DFT results

Compound & Functional & Magnetic moment per atom [Bohr magnetons per atom] \\
\hline
alpha-palladous chloride & DFT-r2SCAN & 0.0 \\
L21 AlRh$_{2}$Mn & r2SCAN+SOC & 1.1 \\